DFT results

Compound	Space group	Functional	Cell volume per atom [Å³ per atom]
cubic Ti2MoRu	Fm-3m, No. 225	rSCAN	15.0